Simulation summary

According to r²SCAN+rVV10, harmonic, at constant volume, AlAsO4 (space group #82) has a harmonic heat capacity C_V at 298 K (r2SCAN) of 99.0 J/(mol K).

At the r2SCAN level, AlPV6 (space group #200) shows an energy above the ground-state hull of 74 meV/atom, an atomization energy per atom of 4.81 eV per atom, a total DOS at the Fermi energy of 1.11 per eV per atom, a Sommerfeld parameter γ from the bare DOS at E_F of 21.04 mJ/(mol K²) and a mass density of 5.84 g/cm³.

According to r2SCAN, Al4La2Pd3Sc (space group #115) has an energy above the ground-state hull of 111 meV/atom, an atomization energy per atom of 4.58 eV per atom, a total DOS at the Fermi energy of 0.78 per eV per atom, a Sommerfeld parameter γ from the bare DOS at E_F of 18.4 mJ/(mol K²) and a mass density of 5.94 g/cm³.

According to r²SCAN+rVV10, BaPdBr5 (space group C2/c) has an energy above the ground-state hull of 31 meV/atom, an atomization energy per atom of 3.28 eV per atom, a total DOS at the Fermi energy of 0.05 per eV per atom, a Sommerfeld parameter γ from the bare DOS at E_F of 0.84 mJ/(mol K²) and a mass density of 5.25 g/cm³.

At the r²SCAN+rVV10 level, Ba2IrNiSi2 (space group #115) shows an atomization energy per atom of 5.08 eV per atom, a total DOS at the Fermi energy of 0.44 per eV per atom, a Sommerfeld parameter γ from the bare DOS at E_F of 6.18 mJ/(mol K²), a mass density of 6.03 g/cm³ and a heat of formation with spin-orbit effects included of -0.644 eV per atom.

At the r2SCAN level, Au3LaNi2 (space group #44) shows an energy above the ground-state hull of 93 meV/atom, an atomization energy per atom of 4.34 eV per atom, a total DOS at the Fermi energy of 0.25 per eV per atom, a Sommerfeld parameter γ from the bare DOS at E_F of 3.60 mJ/(mol K²), a mass density of 13.37 g/cm³ and a heat of formation with spin-orbit effects included of -0.436 eV per atom.

According to r2SCAN, C4Hf5Zr (space group #12) has an energy above the ground-state hull of 76 meV/atom, an atomization energy per atom of 7.64 eV per atom, a total DOS at the Fermi energy of 0.58 per eV per atom, a Sommerfeld parameter γ from the bare DOS at E_F of 13.7 mJ/(mol K²), a mass density of 11.4 g/cm³ and a heat of formation with spin-orbit effects included of -0.848 eV per atom.

At the r²SCAN+rVV10 level, Ni5SbTe2 (space group I4/mmm) shows an energy above the ground-state hull of 0.0 meV/atom, an atomization energy per atom of 4.24 eV per atom, a total DOS at the Fermi energy of 0.63 per eV per atom, a Sommerfeld parameter γ from the bare DOS at E_F of 12.00 mJ/(mol K²), a mass density of 8.24 g/cm³ and a heat of formation with spin-orbit effects included of -0.187 eV per atom.